Computed values

tetragonal Y$_{5}$GaSe$_{4}$ (I4/m) by r2SCAN => elastic constant (C16) 20.2 GPa
trigonal TiPdZn (P$\bar{3}$m1) by r2SCAN => elastic constant (C11) 242 GPa, elastic constant (C12) 125 GPa, elastic constant (C13) 87.6 GPa, elastic constant (C33) 250 GPa, elastic constant (C44) 22.1 GPa, elastic constant (C14) 2.1 GPa
monoclinic Ca$_{15}$NiIr$_{4}$O$_{24}$ (P2) by r2SCAN+U => elastic constant (C44) 63.8 GPa, elastic constant (C55) 59.1 GPa, elastic constant (C66) 30.3 GPa, elastic constant (C15) 25.6 GPa, elastic constant (C25) -17.1 GPa, elastic constant (C35) 29.7 GPa
Cs2Bi2US6 (C2/m, monoclinic) by r2SCAN+rVV10 => elastic constant (C46) 5.4 GPa
tetragonal La$_{3}$MnN$_{5}$ (I4/mcm) by r2SCAN => elastic constant (C11) 195 GPa, elastic constant (C12) 90.6 GPa, elastic constant (C13) 108 GPa, elastic constant (C33) 246 GPa, elastic constant (C44) 86.7 GPa, elastic constant (C66) 62.6 GPa
CrV2(PO4)3 (C2/c) by r2SCAN+U => elastic constant (C44) 58.5 GPa, elastic constant (C55) 71.2 GPa, elastic constant (C66) 45.1 GPa, elastic constant (C15) 13.1 GPa, elastic constant (C25) 19.7 GPa, elastic constant (C35) -5.2 GPa
tetragonal TiRhPtAl (I$\bar{4}$m2) by r2SCAN => elastic constant (C11) 283 GPa, elastic constant (C12) 188 GPa, elastic constant (C13) 167 GPa, elastic constant (C33) 323 GPa, elastic constant (C44) 89.6 GPa, elastic constant (C66) 172 GPa
orthorhombic Rh$_{2}$Sn (Pnma) by r2SCAN => elastic constant (C44) 80.6 GPa, elastic constant (C55) 53.1 GPa, elastic constant (C66) 69.8 GPa
orthorhombic HfZr$_{2}$IrAg$_{2}$Al$_{3}$ (Amm2) by r2SCAN => elastic constant (C44) 55.3 GPa, elastic constant (C55) 88.1 GPa, elastic constant (C66) 89.9 GPa
cubic Tm$_{3}$Au$_{3}$Sb$_{4}$ (I$\bar{4}$3d) by r2SCAN => elastic constant (C11) 148 GPa, elastic constant (C12) 62.0 GPa, elastic constant (C44) 43.6 GPa
trigonal Nb$_{10}$Ge$_{6}$S (P$\bar{3}$1m) by r2SCAN => elastic constant (C11) 342 GPa, elastic constant (C12) 132 GPa, elastic constant (C13) 112 GPa, elastic constant (C33) 331 GPa, elastic constant (C44) 95.6 GPa, elastic constant (C15) 8.5 GPa
monoclinic CoGaF$_{5}$ (C2/c) by r2SCAN+U (remark: elastically unstable) => elastic constant (C46) 5.7 GPa